We ran HSE06 on Ag6 Ca1 Ge2 (P4/mmm, #123) and found that its cell volume V is 175.1 Å³, its number of formula units Z is 1 and its volume per atom is 19.45 Å³.
When BaSnO2 (R3m) is calculated with MACE-MPA-0 (machine-learned potential), the unit cell volume (hexagonal axes, Z = 3) is 258.4 Å³.